DFT results

ordered Al0.5Ga0.5N in P4/mmm (m/n superlattice, m = 1, n = 1) was studied in r²SCAN, where its direction-averaged lattice contribution to the thermal conductivity at 300 K equals 28.75 W/m-K, its lattice thermal conductivity κ_⊥ (normal to c) at 300 K equals 30.33 W/m-K, its lattice contribution to the c-axis thermal conductivity at 300 K equals 25.58 W/m-K and its isotropic average of the lattice thermal conductivity tensor at 300 K in the absence of isotopic disorder equals 28.96 W/m-K.
Within HSE, C1 Ho1 N2 O2 Tm1 in P3m1 (remark: 4f levels left out) is found to have a theoretical energy band gap of 5.24 eV.
Within r²SCAN, Al1 Co4 Fe1 in P3m1 is found to have a largest atomic magnetic moment of 2.99 μB, a saturation magnetization of 1.65 T, a magnitude of the spin polarization at the Fermi level of 57 % and a lowest energy among non-FM spin configurations, referenced to FM of 97 meV per magnetic atom.
Within r²SCAN, Al3 Co1 Si2 Zr3 in P-62m is found to have an ε″ (interband, 3 eV) of 19 and an ε″ (interband, 5 eV) of 12.